Calculated properties

r²SCAN+rVV10 predicts that (In2O3)0.385(HfO2)0.462(Ga2O3)0.154 glass (remark: a learned potential made the glass) has a S_vib(300 K) of 2.59 k_B per atom and a ZPVE of 64.2 meV atom⁻¹. r²SCAN gives GeMnSc (Pnma) an E_hull of 0.0 meV atom⁻¹, an E_coh per atom of 4.40 eV per atom, an electronic density of states at the Fermi level N(E_F) of 0.64 per eV per atom, a Sommerfeld parameter γ from the bare DOS at E_F of 4.53 mJ/(mol K²) and a theoretical density of 5.49 g/cm^3. r²SCAN predicts that Co6Nb4Ta3 (R-3m) has an E_hull of 43 meV atom⁻¹, an E_coh per atom of 6.11 eV per atom, an electronic density of states at the Fermi level N(E_F) of 0.89 per eV per atom, a Sommerfeld parameter γ from the bare DOS at E_F of 27.3 mJ/(mol K²), a theoretical density of 11.31 g/cm^3 and a formation energy per atom including spin-orbit coupling of -0.118 eV per atom. PBEsol+DMFT predicts that Si2Ta2V (P4/mbm) has a γ of 10.740 mJ/(mol K²). r²SCAN predicts that W70Si13B17 glass (remark: a learned potential made the glass) has a density of states N(E_F) of 0.49 per eV per atom and a bare Sommerfeld coefficient of 1.4 ×10⁻⁴ k_B/K per atom. r²SCAN+U predicts that Sr3Ca5Mn8O21 (P1) has an E_hull of 95 meV atom⁻¹, an electronic density of states at the Fermi level N(E_F) of 0.10 per eV per atom, a Sommerfeld parameter γ from the bare DOS at E_F of 8.5 mJ/(mol K²) and a theoretical density of 4.61 g/cm^3. r²SCAN gives Cu2STe2Zr (C2/m) an E_hull of 40 meV atom⁻¹, an E_coh per atom of 4.23 eV per atom, an electronic density of states at the Fermi level N(E_F) of 0.03 per eV per atom, a Sommerfeld parameter γ from the bare DOS at E_F of 0.48 mJ/(mol K²), a theoretical density of 5.80 g/cm^3 and a formation energy per atom including spin-orbit coupling of -0.727 eV per atom. r²SCAN gives NiV5 (Cmmm) an E_hull of 47 meV atom⁻¹, an E_coh per atom of 4.73 eV per atom, an electronic density of states at the Fermi level N(E_F) of 0.73 per eV per atom, a Sommerfeld parameter γ from the bare DOS at E_F of 10.38 mJ/(mol K²) and a theoretical density of 6.79 g/cm^3. PBEsol+DMFT predicts that NbSnS2Se2 (P-3m1) (-2.4% biaxial strain in the (0001) plane) has a γ of 5.892 mJ/(mol K²). r²SCAN+U+rVV10 gives Br6Cr2Tl (P-31m) an E_hull of 57 meV atom⁻¹, an electronic density of states at the Fermi level N(E_F) of 0.37 per eV per atom, a Sommerfeld parameter γ from the bare DOS at E_F of 7.74 mJ/(mol K²), a theoretical density of 4.75 g/cm^3 and a formation energy per atom including spin-orbit coupling of -0.903 eV per atom. PBEsol+DMFT gives Fe4Al3Ge (P4/mmm) a γ of 37.072 mJ/(mol K²). r²SCAN gives AuKN4O12 (P21/c) a 50 K vibrational entropy of 77 J/(mol K), a 100 K vibrational entropy of 173 J/(mol K), a 200 K vibrational entropy of 313 J/(mol K), a 298 K vibrational entropy of 416 J/(mol K), a 600 K vibrational entropy of 644 J/(mol K) and a 1000 K vibrational entropy of 846 J/(mol K). PBEsol+DMFT predicts that Co2NiZnN (P4/mmm) has a γ of 37.220 mJ/(mol K²). PBEsol+DMFT gives Fe3IrSc2 (R-3m) a γ of 52.050 mJ/(mol K²). PBEsol+DMFT gives FeNbP (Pnma) a γ of 2.352 mJ/(mol K²). r²SCAN predicts that ThCuAsO (P4/nmm) has an E_hull of 0.0 meV atom⁻¹, an E_coh per atom of 6.00 eV per atom, an electronic density of states at the Fermi level N(E_F) of 0.03 per eV per atom, a Sommerfeld parameter γ from the bare DOS at E_F of 0.28 mJ/(mol K²), a theoretical density of 9.66 g/cm^3 and a formation energy per atom including spin-orbit coupling of -2.108 eV per atom. r²SCAN gives HoInPt (P-62m) (remark: 4f levels left out) an E_hull of 0.0 meV atom⁻¹, an electronic density of states at the Fermi level N(E_F) of 0.78 per eV per atom, a Sommerfeld parameter γ from the bare DOS at E_F of 5.55 mJ/(mol K²), a theoretical density of 12.34 g/cm^3 and a formation energy per atom including spin-orbit coupling of -1.134 eV per atom. r²SCAN gives Pd6PtAg (P4/mmm) an E_hull of 18 meV atom⁻¹, an E_coh per atom of 4.16 eV per atom, an electronic density of states at the Fermi level N(E_F) of 1.08 per eV per atom, a Sommerfeld parameter γ from the bare DOS at E_F of 20.40 mJ/(mol K²), a theoretical density of 12.82 g/cm^3 and a formation energy per atom including spin-orbit coupling of -0.021 eV per atom. r²SCAN gives TaRh2Cu (P4/mmm) an E_hull of 0.0 meV atom⁻¹, an E_coh per atom of 6.18 eV per atom, an electronic density of states at the Fermi level N(E_F) of 0.14 per eV per atom, a Sommerfeld parameter γ from the bare DOS at E_F of 1.36 mJ/(mol K²), a theoretical density of 13.35 g/cm^3 and a formation energy per atom including spin-orbit coupling of -0.495 eV per atom. r²SCAN gives Al5Ba3InSr2 (P-6m2) an E_hull of 8 meV atom⁻¹, an E_coh per atom of 3.08 eV per atom, an electronic density of states at the Fermi level N(E_F) of 0.52 per eV per atom, a Sommerfeld parameter γ from the bare DOS at E_F of 13.5 mJ/(mol K²) and a theoretical density of 4.01 g/cm^3. r²SCAN gives BiIn2La8 (C2/m) an E_hull of 84 meV atom⁻¹, an E_coh per atom of 3.95 eV per atom, an electronic density of states at the Fermi level N(E_F) of 1.09 per eV per atom, a Sommerfeld parameter γ from the bare DOS at E_F of 28.3 mJ/(mol K²), a theoretical density of 7.00 g/cm^3 and a formation energy per atom including spin-orbit coupling of -0.445 eV per atom. PBEsol+DMFT gives Co4NiV (C2/m) a γ of 62.64 mJ/(mol K²). r²SCAN gives BaLa4 (I4/mmm) an E_hull of 43 meV atom⁻¹, an E_coh per atom of 3.51 eV per atom, an electronic density of states at the Fermi level N(E_F) of 1.07 per eV per atom, a Sommerfeld parameter γ from the bare DOS at E_F of 12.55 mJ/(mol K²) and a theoretical density of 5.37 g/cm^3. r²SCAN gives Ba3LaO9Sb2 (P-3m1) an E_hull of 70 meV atom⁻¹, an E_coh per atom of 5.31 eV per atom, an electronic density of states at the Fermi level N(E_F) of 0.09 per eV per atom, a Sommerfeld parameter γ from the bare DOS at E_F of 3.3 mJ/(mol K²), a theoretical density of 6.50 g/cm^3 and a formation energy per atom including spin-orbit coupling of -2.590 eV per atom. r²SCAN gives Si7Ti4Zn (I-4m2) an E_hull of 33 meV atom⁻¹, an E_coh per atom of 4.92 eV per atom, an electronic density of states at the Fermi level N(E_F) of 0.37 per eV per atom, a Sommerfeld parameter γ from the bare DOS at E_F of 10.6 mJ/(mol K²) and a theoretical density of 4.38 g/cm^3. PBEsol+DMFT gives Ta4Ti (R-3m) (biaxial ε_∥ = -2.4%, (0001) plane) a γ of 20.405 mJ/(mol K²). PBEsol gives ordered Mg0.5Hg0.5SiAs2 (I-4) a lowest optical phonon frequency at Γ (imaginary shown as negative) of 40.73 cm^-1, a directionally averaged linear coefficient of thermal expansion (CTE) at room temperature of 4.378 10⁻⁶/K, a Grüneisen coefficient at a temperature of 300 K of 0.537, a constant-pressure heat capacity at room temperature of 90.40 J/(mol K) and an entropy at 298.15 K of 131.96 J/(mol K). r²SCAN predicts that AuTi2Zn6 (Cmmm) has an E_hull of 95 meV atom⁻¹, an E_coh per atom of 2.57 eV per atom, an electronic density of states at the Fermi level N(E_F) of 0.47 per eV per atom, a Sommerfeld parameter γ from the bare DOS at E_F of 9.99 mJ/(mol K²), a theoretical density of 8.25 g/cm^3 and a formation energy per atom including spin-orbit coupling of -0.177 eV per atom. r²SCAN+U gives TlNp2F8 (C2/m) an E_hull of 30 meV atom⁻¹, an electronic density of states at the Fermi level N(E_F) of 0.76 per eV per atom, a Sommerfeld parameter γ from the bare DOS at E_F of 19.8 mJ/(mol K²), a theoretical density of 7.89 g/cm^3 and an electronic density of states N(E_F) with SO coupling of 0.80 per eV per atom. r²SCAN predicts that Al7Cu2La2Y (R-3m) has an E_hull of 35 meV atom⁻¹, an E_coh per atom of 4.24 eV per atom, an electronic density of states at the Fermi level N(E_F) of 0.39 per eV per atom, a Sommerfeld parameter γ from the bare DOS at E_F of 10.9 mJ/(mol K²) and a theoretical density of 4.86 g/cm^3. r²SCAN predicts that FeGeV (C2/m) has an E_hull of 103 meV atom⁻¹, an E_coh per atom of 4.56 eV per atom, an electronic density of states at the Fermi level N(E_F) of 0.60 per eV per atom, a Sommerfeld parameter γ from the bare DOS at E_F of 4.26 mJ/(mol K²) and a theoretical density of 7.68 g/cm^3. r²SCAN predicts that GaBP2 (Cm) has a directionally averaged linear coefficient of thermal expansion (CTE) at room temperature of 4.196 10⁻⁶/K, a Grüneisen coefficient at a temperature of 300 K of 0.724, a constant-pressure heat capacity at room temperature of 76.16 J/(mol K) and an entropy at 298.15 K of 72.08 J/(mol K).